DFT results

According to hybrid DFT (HSE06), TaPt (Cmcm) (+3% biaxial strain in the (010) plane, other dimensions held) has a minimum optical phonon frequency ω_min at the Γ point (imaginary modes negative) of 79.22 cm⁻¹. According to MACE-MPA-0 (machine-learned potential), Ti4ReCo (Cmmm) has a minimum optical phonon frequency ω_min at the Γ point (imaginary modes negative) of 118.2 cm⁻¹. At the hybrid DFT (HSE06) level, SrYScTe4 (P2/m) shows a minimum optical phonon frequency ω_min at the Γ point (imaginary modes negative) of 47.97 cm⁻¹. According to DFT-PBEsol, Co2FeAl (Fm-3m) (-2% biaxial strain in the (001) plane) has a minimum optical phonon frequency ω_min at the Γ point (imaginary modes negative) of 247.1 cm⁻¹. At the hybrid DFT (HSE06) level, MoAuZn (P4mm) shows a minimum optical phonon frequency ω_min at the Γ point (imaginary modes negative) of 54.75 cm⁻¹. According to r2SCAN+D3(BJ), Mo3S2SeTe3 (Cm) (at 6 GPa) has a minimum optical phonon frequency ω_min at the Γ point (imaginary modes negative) of 85.49 cm⁻¹. At the hybrid DFT (HSE06) level, ordered Cd0.4Hg0.4Zn0.2S (R3m) (+0.75% biaxial strain in the (0001) plane) shows a minimum optical phonon frequency ω_min at the Γ point (imaginary modes negative) of 24.19 cm⁻¹. At the PET-MAD-S 1.6 (machine-learned potential) level, Ca2SrBr6 (P-62m) shows a minimum optical phonon frequency ω_min at the Γ point (imaginary modes negative) of -70.79 cm⁻¹. According to DFT (r2SCAN), La2AgIn3 (P3m1) (at 4.5 GPa) has a minimum optical phonon frequency ω_min at the Γ point (imaginary modes negative) of 82.98 cm⁻¹. At the DFT-PBEsol level, BaSrCdAs2 (Cmc21) (-2% biaxial strain in the (001) plane) shows a minimum optical phonon frequency ω_min at the Γ point (imaginary modes negative) of 61.66 cm⁻¹. At the hybrid DFT (HSE06) level, LiSc2TaO6 (R3) (+0.75% biaxial strain in the (0001) plane) shows a minimum optical phonon frequency ω_min at the Γ point (imaginary modes negative) of 154.8 cm⁻¹. At the hybrid DFT (HSE06) level, LaAgPt2Tl2 (Cccm) shows a minimum optical phonon frequency ω_min at the Γ point (imaginary modes negative) of -60.36 cm⁻¹. According to rVV10, HgPSeS2 (C2/m) has a minimum optical phonon frequency ω_min at the Γ point (imaginary modes negative) of -50.26 cm⁻¹. According to DFT (r2SCAN), BaSr3Au4Sb4 (C2/m) has a minimum optical phonon frequency ω_min at the Γ point (imaginary modes negative) of 42.27 cm⁻¹. At the PET-OMat-S (machine-learned potential) level, Cs2SnH6 (Fm-3m) shows a minimum optical phonon frequency ω_min at the Γ point (imaginary modes negative) of 52.35 cm⁻¹. Experimentally, Bi2S3 (orthorhombic, Pnma) has an electronic permittivity of 10.9. At the DFT-PBEsol level, bismuth sulfide (R-3c) shows a minimum optical phonon frequency ω_min at the Γ point (imaginary modes negative) of 45.06 cm⁻¹, an average high-frequency dielectric constant of 13.73 and an orientationally averaged refractive index in the long-wavelength limit of 3.705.